formula	space group	functional	result
BaH3NaPd	P6_3/mmc	r²SCAN	electron mass (in the ab plane) 0.98 m_e; electron mass (along c) 0.26 m_e
BaO9Rb4Si3	Ama2	r²SCAN	electron mass (along b) 0.45 m_e; electron mass (along a) 0.45 m_e; electron mass (along c) 0.46 m_e
potassium hexafluoroarsenate(V)	R-3	r²SCAN	electron mass (in the ab plane) 0.94 m_e; electron mass (along c) 0.92 m_e
IrLi4O6Ti	C2	r²SCAN	electron mass (along b) 5.2 m_e; electron mass (at 7° from [101]) 5.7 m_e; electron mass (at 8° from [10−1]) 6.7 m_e
CrGaO6W	P4_2nm	r²SCAN+U	electron mass (in the ab plane) 2.6 m_e; electron mass (along c) 2.1 m_e
AsBr5Sr4	C2/m	r²SCAN+rVV10	electron mass (along b) 0.30 m_e; electron mass (along c) 0.41 m_e; electron mass (normal to the bc plane) 11 m_e
Bi2GaSe4Cl	C2/m	r²SCAN+rVV10	electron mass (along b) 0.18 m_e; electron mass (at 13° from [101]) 0.33 m_e; electron mass (at 7° from [10−1]) 0.41 m_e
Ga3Rb2	I4/mmm	r²SCAN	electron mass (in the ab plane) 0.23 m_e; electron mass (along c) 0.34 m_e
iodine(I) chloride	P2_1/c	r²SCAN+rVV10	electron mass (at 8° from c) 1.1 m_e; electron mass (at 8° from the normal to the bc plane) 2.5 m_e; electron mass (along b) 5.0 m_e
C12H24Cl2N4NiO18Sr2	P-1	r²SCAN+U+rVV10	electron mass (at 6° from a) 13 m_e
Au4P8Si	I4_1/a	r²SCAN	electron mass (in the ab plane) 0.35 m_e; electron mass (along c) 0.38 m_e
C4H8AgNO3S2	P2_1/c	r²SCAN+rVV10	electron mass (at 3° from the normal to the bc plane) 2.3 m_e; electron mass (at 3° from c) 3.2 m_e; electron mass (along b) 4.5 m_e
Br6HTcTl	P1	r²SCAN+rVV10	electron mass (along b) 2.9 m_e; electron mass (at 4° from [1−11]) 21 m_e
Fr4O5Te	I4	r²SCAN+rVV10	electron mass (in the ab plane) 0.35 m_e; electron mass (along c) 0.37 m_e
NaSeBr4	P-1	r²SCAN+rVV10	electron mass (at 5° from a) 0.25 m_e; electron mass (at 9° from b) 1.6 m_e; electron mass (at 5° from the normal to the ab plane) 4.0 m_e
Cl6Ga4H	Pmn2_1	r²SCAN+rVV10	electron mass (along a) 0.74 m_e; electron mass (along c) 1.0 m_e; electron mass (along b) 1.1 m_e
dirubidium uranium hexafluoride	Immm	r²SCAN+U	electron mass (along a) 14 m_e
C8H8F6N2O4S2	Cc	r²SCAN+rVV10	electron mass (along c) 1.9 m_e
NaPaS6Sc2	R3	r²SCAN	electron mass (in the ab plane) 10 m_e; electron mass (along c) 11 m_e
RbPb	I41/acd	r²SCAN	electron mass (in the ab plane) 0.37 m_e; electron mass (along c) 0.42 m_e
CaNd2S2F4	I4/mmm	r²SCAN	electron mass (in the ab plane) 0.33 m_e; electron mass (along c) 1.5 m_e
TbErAc2O6	P21/c	r²SCAN	electron mass (at 2° from the normal to the ab plane) 0.35 m_e; electron mass (along b) 0.37 m_e; electron mass (at 2° from a) 0.38 m_e
NdTbH2I4	P-6m2	r²SCAN+rVV10	electron mass (in the ab plane) 1.4 m_e; electron mass (along c) 0.65 m_e
Cl6CsHgTa	P312	r²SCAN+rVV10	electron mass (in the ab plane) 14 m_e; electron mass (along c) 2.6 m_e
FSSm	P4/nmm	r²SCAN	electron mass (in the ab plane) 0.31 m_e; electron mass (along c) 0.93 m_e
Li2Nb4O13Sr2	I4/mmm	r²SCAN	electron mass (in the ab plane) 0.31 m_e
Ag2Na2NpTe4	C2/m	r²SCAN+rVV10	electron mass (at 8° from the normal to the bc plane) 3.3 m_e; electron mass (along b) 3.3 m_e; electron mass (at 8° from c) 6.9 m_e
C2H15MgNO11S	P-1	r²SCAN+rVV10	electron mass (at 30° from [1−1−1]) 7.1 m_e; electron mass (at 14° from [101]) 8.5 m_e; electron mass (at 20° from the normal to the ac plane) 14 m_e
Rb2Li2SnO4	C2/m	r²SCAN	electron mass (along b) 0.35 m_e; electron mass (at 4° from a) 0.44 m_e; electron mass (at 4° from the normal to the ab plane) 0.50 m_e
C8H16N2O6	P21/c	r²SCAN+rVV10	electron mass (at 8° from [101]) 21 m_e; electron mass (along b) 38 m_e; electron mass (at 4° from [10−1]) 39 m_e
BaAuScSe3	P21/m	r²SCAN+rVV10	electron mass (along b) 0.29 m_e; electron mass (along a) 0.34 m_e; electron mass (normal to the ab plane) 4.5 m_e
Br2LaRbTe	Cmcm	r²SCAN+rVV10	electron mass (along a) 0.28 m_e; electron mass (along c) 0.29 m_e